La3PSeS in C2, monoclinic was studied in HSEsol, where its volume of the conventional unit cell equals 315.2 Å³ and its number of atoms in the cell equals 12. Within r2SCAN meta-GGA, ReSiO4 in Cmcm, orthorhombic is found to have a volume of the conventional unit cell (24 atoms) of 270.5 Å³. V2SiO5 in Fddd, orthorhombic was studied in r2SCAN meta-GGA, where its volume of the conventional unit cell equals 714.2 Å³, its number of atoms in the cell equals 64 and its volume per atom equals 11.16 Å³. KMg2Zn2Bi3 in R-3m, rhombohedral was studied in DFT (PBEsol), where its volume of the conventional unit cell (hexagonal axes, Z = 3) equals 711.8 Å³. Within r2SCAN meta-GGA, KBaHO in P4/nmm, tetragonal is found to have a volume of the conventional unit cell of 172.2 Å³, a number of atoms in the cell of 8 and a volume per atom of 21.52 Å³. Within rev-vdW-DF2, zinc dichloride (ZnCl2) in C2/m, monoclinic is found to have a volume of the conventional unit cell of 127.0 Å³, a number of formula units Z of 2 and a volume per atom of 21.16 Å³. Within DFT (PBEsol), CdZnGeO4 in Imma, orthorhombic is found to have a volume of the conventional unit cell of 323.7 Å³ and a number of formula units Z of 4. CuAu-ordered AlGaAs2 in P-4m2, tetragonal was studied in GFN1-xTB (tight binding), where its volume of the conventional unit cell equals 91.22 Å³ and its number of formula units Z equals 1. Within Tersoff (force field), C5Si in P3m1, trigonal (remark: doubtful: it relaxed to a cell whose proportions differ from the given one's by over 8%) is found to have a volume of the conventional unit cell of 50.26 Å³, a number of formula units Z of 1 and a volume per atom of 8.377 Å³. Within PET-MAD-S 1.6 (machine-learned potential), ScAlN2 in P3m1 is found to have a volume of the conventional unit cell of 49.52 Å³, a number of formula units Z of 1 and a volume per atom of 12.38 Å³. Within r2SCAN meta-GGA, Sc4InYN6 in C2/m, monoclinic is found to have a volume of the conventional unit cell of 291.6 Å³ and a number of atoms in the cell of 24. Sr4TaSbN2O6 in Amm2, orthorhombic was studied in r2SCAN meta-GGA, where its volume of the conventional unit cell (Z = 2) equals 413.4 Å³. RbSnAs in P6_3mc, hexagonal was studied in DFT (PBEsol), where its volume of the conventional unit cell (Z = 2) equals 196.9 Å³ and its volume per atom equals 32.82 Å³. ordered BaSe0.25Te0.75 in Cmmm, orthorhombic was studied in r2SCAN meta-GGA, where its volume of the conventional unit cell equals 674.9 Å³, its number of atoms in the cell equals 16 and its volume per atom equals 42.18 Å³. Within r2SCAN meta-GGA, NiWS4 in P2/c is found to have a volume of the conventional unit cell (Z = 2) of 199.2 Å³. Within r2SCAN+SOC, AuMg4 in I4/mmm, tetragonal is found to have a volume of the conventional unit cell (10 atoms) of 203.7 Å³ and a volume per atom of 20.37 Å³.